Simulation summary

At the r²SCAN level, a C4 Nb5 Ti1(11-2) slab (space group C2/m, monoclinic) shows an E_vac − EF of 3.9 eV.
At the r²SCAN level, delafossite LaCuO2 (space group R-3m, rhombohedral) shows a principal EFG component Vzz at the La site of 24.5 ×10²¹ V/m², an asymmetry parameter of the electric field gradient at La of 0.00, a La quadrupolar coupling magnitude of 122 MHz, a highest-frequency La NQR line of 26.2 MHz, a principal EFG component Vzz at the Cu site of -9.53 ×10²¹ V/m² and an asymmetry parameter of the electric field gradient at Cu of 0.00.
At the r²SCAN level, Hf1 Mn2 Ti6 (space group C2/m, monoclinic) shows a lightness (L*) of 80, a CIE a* of 1, a CIELAB yellow-blue coordinate b* of -3 and a C* (CIELAB color) of 3.
According to r²SCAN, Sc4PdPt3 (space group P4/mmm) has a mean imaginary part of the interband dielectric function from 800 to 2500 nm of 12.
At the r²SCAN level, Au2 P1 Sr1 (space group I-4m2, tetragonal) shows a Sr 4d partial density of states at the Fermi level per eV per Sr atom of 0.54, an Au 5d partial density of states at the Fermi level per eV per Au atom of 0.12 and a P 3p partial density of states at the Fermi level per eV per P atom of 0.49.
According to r²SCAN, Cu3 O1 Ti3 (space group Fd-3m, cubic) has a volume scaling exponent of the magnetic moment of 2.11 and a hydrostatic bulk modulus of 168 GPa.
At the r²SCAN with HSE06 band edges level, a substitutional N impurity at the Se site (N_Se) in ordered CuGa0.5Al0.5Se2 (space group I-42m, tetragonal) (remark: further charges may be stable) shows a N_unpaired (q = 0) of 1 and a N_unpaired (q = -1) of 0.00.
According to r²SCAN, Ni1 Pt3 V1 (space group C2/c, monoclinic) has a total magnetic moment per atom of 0.0 Bohr magnetons per atom.
According to r²SCAN, Ag1 Al2 Pd1 (space group P4/mmm, tetragonal) has a V/N of 15 Å^3/atom.
At the r²SCAN level, Cu1 Na2 O2 (space group Immm, orthorhombic) shows a separation of the two highest valence bands in the VBM spin channel of 0.15 eV.
According to r²SCAN, Hf1 O6 Sn1 Ti1 (space group P42nm, tetragonal) (at 600 K) has a lattice thermal conductivity along the a axis of 4.1 W m⁻¹ K⁻¹, a b-direction phonon thermal conductivity kph of 4.1 W m⁻¹ K⁻¹ and a lattice thermal conductivity along the c axis of 4.2 W m⁻¹ K⁻¹.
At the r²SCAN level, Cs3 O8 Ta1 (space group I-42m, tetragonal) shows a no of 1.656 and a n (E ∥ c) of 1.669.
At the r²SCAN+rVV10 level, Se3 Ta2 (space group C2/m, monoclinic) shows a plasma frequency of 1.04 eV, a Fermi velocity vF (rms) of 2.38 ×10⁵ m/s, a ρ0 × λ of 121 ×10⁻¹⁶ Ω m², a minimum plasma energy ħω_p of 0.87 eV, a maximum plasma frequency of 1.17 eV and a ρλ along the most favorable axis of 106 ×10⁻¹⁶ Ω m².
At the r²SCAN + SOC level, Fe1 Ni1 Rh1 Zn1 (space group F-43m, cubic) shows an orbital contribution to the Fe magnetic moment with spins oriented along the a axis of 0.047 μB, an orbital contribution to the Ni magnetic moment with spins oriented along the a axis of 0.043 μB and an orbital contribution to the Rh magnetic moment with spins oriented along the a axis of 0.029 μB.
According to GGA-PBEsol, HfCoPd2 (space group P4/mmm) has a shear modulus of 103 GPa and a Young's modulus (Y) of 265 GPa.
According to r²SCAN+rVV10, Al1 Ca1 K1 Te3 (space group Cmcm, orthorhombic) has an electron effective mass me* along the a direction of 0.15 m_0, a me* along c of 0.63 m_0 and an electron effective mass along b of 1.2 m_0.
According to HSE06, interstitial F (F_i) diffusion in corundum Al2O3 (q = -1) has an Em (3D) of 2.36 eV.
According to r²SCAN, As2 Mn2 Zn1 (space group P42/nmc, tetragonal) has a calculated direct band gap of 0.94 eV.
According to r²SCAN with HSE06 band edges, a substitutional Fe impurity at the Sr site (Fe_Sr) in N2 Si1 Sr1 (space group P21/c, monoclinic) has a ZPL (h⁺ capture at q = -1) of 2.39 eV, a relaxation energy E_rel (hole capture, initial charge -1) of 0.89 eV, an average vibrational quantum for hole capture by a center of charge -1 of 50 meV, a S (Huang–Rhys, lower bound) for h⁺ capture at q = -1 of 18.0, a classical NMP hole-capture barrier (initial charge state -1) of 0.63 eV and a peak photon energy emitted if hole capture by the -1 charge state is radiative of 1.50 eV.
At the revTPSS level, CsRb2SbF6 (space group R3) (remark: doubtful: it includes the strain energy of another functional's geometry) shows an E_form of -2.6 eV per atom.
According to HSE06 + SOC, Bi6 O19 Sr4 (space group I23, cubic) has a ni(900 K) of 2.1e+16 cm⁻³.
According to r²SCAN+rVV10, NiSi (001) grown on AlInP2 (100) [zincblende (110)] (remark: this method failed a lab check: work of separation) has a work of separation per unit area of 1.68 J/m2.
At the r²SCAN+U level, As1 Mn3 O8 (space group P63mc, hexagonal) shows a principal EFG component Vzz at the Mn site of 1.87 ×10²¹ V/m², an asymmetry parameter of the electric field gradient at Mn of 0.87, a Mn quadrupolar coupling magnitude of 15.0 MHz, a highest-frequency Mn NQR line of 4.04 MHz, a principal EFG component Vzz at the As site of -1.31 ×10²¹ V/m² and an asymmetry parameter of the electric field gradient at As of 0.00.
At the r²SCAN+rVV10 level, melt-quenched amorphous germanium-silicon-tellurium (23 at.% Ge, 37 at.% Si and 40 at.% Te) (remark: a learned potential made the glass; this method failed its lab check; its conductivities tend to be low) shows a vibrational thermal conductivity at 600 K in the Allen–Feldman model of 0.161 W m⁻¹ K⁻¹.
At the GGA-PBEsol level, Cd1 Pb1 Sn2 Te4 (space group Pmmm, orthorhombic) shows a V/N of 31 Å^3/atom.
According to HSE06 + SOC, n-type carriers in alpha-Ge3N4 has a Seebeck coefficient at 600 K and a carrier concentration of 1e+18 cm⁻³ of -417 uV/K, a Seebeck coefficient at 600 K and a carrier concentration of 1e+19 cm⁻³ of -225 uV/K and a Seebeck coefficient at 600 K and a carrier concentration of 1e+20 cm⁻³ of -77 uV/K.
According to r²SCAN+U shifted to the HSE06 gap, Mo2 Na3 O6 Tb1 (space group C2/m, monoclinic) (remark: 4f levels left out) has a photon energy hν at the 1 per micron onset of direct absorption of 3.90 eV, a calculated offset of the absorption onset above the band gap of 0.36 eV, a photon energy hν at the 10 per micron onset of direct absorption of 3.96 eV, a direct optical absorption coefficient α at λ = 589 nm of 0.00 per μm and an ideal PCE at 0.5 μm absorber thickness (direct transitions only) of 0.1 %.
According to HSE06, HfGe (space group Pnma) has an E_form of -0.7 eV per atom.
At the r²SCAN level, Ge3 Ni1 Ru3 Zr2 (space group Amm2, orthorhombic) shows a calculated bandgap of 0.0 eV.
According to r²SCAN, As4 Pt4 Ti3 (space group I-42m, tetragonal) has a r²SCAN bandgap excluding SOC of 0.96 eV.
At the r²SCAN + SOC level, Ga1 Ni1 S2 (space group P-4m2, tetragonal) shows a spin contribution to the magnetization of 0.16 T.
At the r²SCAN level, a Cu4 Mg1 Y1(111) slab (space group F-43m, cubic) (outermost layer Y, subsurface Cu) shows an E_vac − EF of 3.1 eV.